| crystal | space group | functional | volume [Å³/atom] |
|---|---|---|---|
| C2H8NCl | P2_1/m | r2SCAN+rVV10 | 8.6 |
| InHCl | I4/mmm | PBEsol | 24.6 |